Simulation summary

orthorhombic barium zincate in Cmcm, orthorhombic, +2% biaxial strain in the (010) plane / DFT (PBEsol) (remark: without LO-TO splitting) / highest phonon wavenumber at q = 0 (without LO–TO splitting): 613 1/cm
monoclinic RbZn<sub>4</sub>(BO<sub>3</sub>)<sub>3</sub> in P2/c, monoclinic / r2SCAN meta-GGA (remark: without LO-TO splitting) / highest phonon wavenumber at q = 0 (without LO–TO splitting): 1403 1/cm
cubic Mg<sub>6</sub>FeO<sub>8</sub> in Fm-3m, cubic / r²SCAN+U (remark: without LO-TO splitting) / highest phonon wavenumber at q = 0 (without LO–TO splitting): 604 1/cm
AcFeSbO6 in P-31c / r²SCAN+U (remark: has imaginary modes; without LO-TO splitting) / highest phonon wavenumber at q = 0 (without LO–TO splitting): 691 1/cm
TaSi2 in Fddd, +2.25% shear strain between [100] and [001] / DFT (PBEsol) (remark: without LO-TO splitting) / highest phonon wavenumber at q = 0 (without LO–TO splitting): 423 1/cm
V2MoO8 in Cmm2, -1% uniaxial strain along [100] / r2SCAN meta-GGA (remark: without LO-TO splitting) / highest phonon wavenumber at q = 0 (without LO–TO splitting): 1012 1/cm
tetragonal RbKLi<sub>2</sub>Se<sub>2</sub> in P4mm, tetragonal / PBEsol+D3(BJ)-ATM (remark: without LO-TO splitting) / highest phonon wavenumber at q = 0 (without LO–TO splitting): 382 1/cm
trigonal NiAsTe in P3m1, trigonal / rVV10 (remark: without LO-TO splitting) / highest phonon wavenumber at q = 0 (without LO–TO splitting): 217 1/cm
HoScO3 in Pnma / r2SCAN meta-GGA (remark: without LO-TO splitting) / highest phonon wavenumber at q = 0 (without LO–TO splitting): 671 1/cm
MgCd3S3Se in P3m1, at 2 GPa / DFT-LDA (remark: without LO-TO splitting) / highest phonon wavenumber at q = 0 (without LO–TO splitting): 346 1/cm
Zr3S2Se4 in R3 / rVV10 (remark: without LO-TO splitting) / highest phonon wavenumber at q = 0 (without LO–TO splitting): 289 1/cm
HfTi2O in Cmmm / SevenNet-l3i5 (machine-learned potential) (remark: without LO-TO splitting) / highest phonon wavenumber at q = 0 (without LO–TO splitting): 460 1/cm
orthorhombic BaPdSb<sub>2</sub> in Cmcm, orthorhombic / DFT (PBEsol) (remark: without LO-TO splitting) / highest phonon wavenumber at q = 0 (without LO–TO splitting): 174 1/cm
monoclinic Au<sub>3</sub>CuIn in P2<sub>1</sub>/c, monoclinic / PET-MAD-S 1.6 (machine-learned potential) (remark: without LO-TO splitting) / highest phonon wavenumber at q = 0 (without LO–TO splitting): 174 1/cm
orthorhombic BaCa<sub>3</sub>S<sub>4</sub> in Cmmm, orthorhombic / DFT (PBEsol) (remark: without LO-TO splitting) / highest phonon wavenumber at q = 0 (without LO–TO splitting): 273 1/cm
bcc sulfur hexafluoride / PBEsol+D3(BJ) (remark: without LO-TO splitting) / highest phonon wavenumber at q = 0 (without LO–TO splitting): 862 1/cm
PtCu3Al in Imm2 / DFT (PBEsol) (remark: without LO-TO splitting) / highest phonon wavenumber at q = 0 (without LO–TO splitting): 304 1/cm
IrCoLuGe₂ in I4̄m2, tetragonal, keeping the LaCoIrGe₂ lattice / DFT (PBEsol) (remark: without LO-TO splitting) / highest phonon wavenumber at q = 0 (without LO–TO splitting): 250 1/cm
ZrTiPt2Cu2In2 in P-4m2 / HSE06 hybrid DFT (remark: without LO-TO splitting) / highest phonon wavenumber at q = 0 (without LO–TO splitting): 230 1/cm
trigonal NaTlCeCl<sub>6</sub> in P-31c, trigonal / r²SCAN+rVV10 (remark: has imaginary modes; without LO-TO splitting) / highest phonon wavenumber at q = 0 (without LO–TO splitting): 297 1/cm
orthorhombic GaScInN<sub>3</sub> in Imm2, orthorhombic / DFT (PBEsol) (remark: without LO-TO splitting) / highest phonon wavenumber at q = 0 (without LO–TO splitting): 573 1/cm
ZrNi6Al in P4/mmm / HISS (remark: without LO-TO splitting) / highest phonon wavenumber at q = 0 (without LO–TO splitting): 329 1/cm
AuCu2AsTe4 in I-42m, on the lattice of AgCu2AsTe4 / PET-OMat-S (machine-learned potential) (remark: without LO-TO splitting) / highest phonon wavenumber at q = 0 (without LO–TO splitting): 175 1/cm
Ca2Mg2(CN2)N2 in R-3m / HSE06 hybrid DFT (remark: without LO-TO splitting) / highest phonon wavenumber at q = 0 (without LO–TO splitting): 2208 1/cm